Computed values

According to r2SCAN, MnRu4Al3 (Pmmm, No. 47) has an average Bader charge of Mn of 0.73 e, an average Bader charge of Ru of -1.71 e and an average Bader charge of Al of 2.03 e.